Computed values

| crystal | space group | functional | shear elastic modulus [GPa] | Young's modulus [GPa] |
|---|---|---|---|---|
| barium palladium zinc phosphide (BaPdZnP2) | #119 | DFT-r2SCAN | 26.8 | 70.9 |